Simulation summary

With SG4, we obtain for ScIn2AlO6 (space group C2/m) a unit cell volume of 220.2 Å³ and a number of atoms in the cell of 20.